Computed values

Task: estimate the r2SCAN+U result for Tl3CdNi2F9 (space group P-3m1, trigonal).
Answer: magnetic moment 0.00 μB/formula unit

Task: estimate the vdW-DF-cx result for O3-type NaCrS2 (space group R-3m).
Answer: magnetic moment 3.0 μB/formula unit

Q: What does LDA give for Co2Pt (space group I4/mmm)?
A: The magnetic moment is 3.61 μB/formula unit.

Task: estimate the r2SCAN+rVV10 result for Tl4(I2)(IO3)2I2 (space group C2/m).
Answer: magnetic moment 0.00 μB/formula unit

Task: estimate the r2SCAN result for SrAuGe (space group P6_3/mmc, hexagonal).
Answer: magnetic moment 0.28 μB/formula unit

Q: What does r2SCAN give for Ti10O19 (space group C2/m) (remark: the magnetic order is undecided)?
A: The magnetic moment is 0.42 μB/formula unit.

Q: What does r2SCAN+rVV10 give for AgCu2SbTe4 (space group I-42m)?
A: The magnetic moment is 0.00 μB/formula unit.

Q: What does r2SCAN+U give for dolerophanite (Cu2O(SO4)) (remark: in its own antiferromagnetic order)?
A: The magnetic moment is 0.00 μB/formula unit.